DFT results

HfSTe [Pm]
functional: rev-vdW-DF2
volume of the conventional unit cell: 318.1 Å³
number of atoms in the cell: 12
volume per atom: 26.51 Å³

Ba2SrMg2P4 [C2/m]
functional: PBEsol
volume of the conventional unit cell (18 atoms): 460.0 Å³

TiTa2Fe8Al [P3m1]
functional: r2SCAN
volume of the conventional unit cell: 157.4 Å³
number of atoms in the cell: 12

ordered Mg0.5Zn0.5GeO2 [P3m1]
functional: PBE
volume of the conventional unit cell: 124.5 Å³
number of atoms in the cell: 8

Mg5In [Amm2]
functional: SevenNet-l3i5 (machine-learned potential)
volume of the conventional unit cell (12 atoms): 277.8 Å³
volume per atom: 23.15 Å³

Sc3Y3AlN7 [Cm]
functional: PET-MAD-S 1.6 (machine-learned potential)
volume of the conventional unit cell: 349.5 Å³
number of atoms in the cell: 28
volume per atom: 12.48 Å³

MgCdZr2Zn2 [Imma]
functional: HSE06
volume of the conventional unit cell: 471.9 Å³
number of formula units Z: 4

Sc3C2 [C2/m]
functional: HSE06
volume of the conventional unit cell: 167.1 Å³
number of formula units Z: 2

Li2HgSnS2Te2 [P1]
functional: r2SCAN
volume of the conventional unit cell: 454.0 Å³
number of formula units Z: 2
volume per atom: 28.38 Å³

MoMnIr6 [P-6m2]
functional: PBEsol
remark: not the ground state
volume of the conventional unit cell: 110.9 Å³
number of formula units Z: 1

Mg3Bi2 [C2/m]
functional: PET-OMAD-S (machine-learned potential)
volume of the conventional unit cell (Z = 2): 275.6 Å³

RbWF6 [P-1]
functional: r²SCAN+U
volume of the conventional unit cell: 128.7 Å³
number of formula units Z: 1
volume per atom: 16.09 Å³